Task: estimate the DFT-r2SCAN result for AlIn2GaAs4 [P-42m].
Answer: volume of the conventional unit cell 204.1 Å³, number of atoms in the cell 8 and volume per atom 25.51 Å³

Q: What does DFT-PBEsol give for ordered Si₀.₅Sn₀.₅ [Iba2]?
A: The conventional cell volume is 386.1 Å³ and the number of atoms in the cell is 16.

Q: What does MACE-MPA-0 (machine-learned potential) give for V₇Pt [I4/mmm]?
A: The volume of the unit cell is 216.9 Å³ and the number of formula units Z is 2.

Task: estimate the DFT-r2SCAN result for 2H-copper aluminum oxide [P6₃/mmc].
Answer: unit-cell volume (Z = 2) 79.20 Å³